Calculations on Sn2Ag5Ca (#71) with r²SCAN yield a Bader partial charge averaged over Ca sites of 1.44 e, a Bader partial charge averaged over Ag sites of -0.25 e and a Bader partial charge averaged over Sn sites of -0.08 e.

Calculations on Pd3PtAg (C2/m) with r²SCAN yield a Bader partial charge averaged over Pd sites of 0.00 e, a Bader partial charge averaged over Pt sites of -0.16 e and a Bader partial charge averaged over Ag sites of 0.15 e.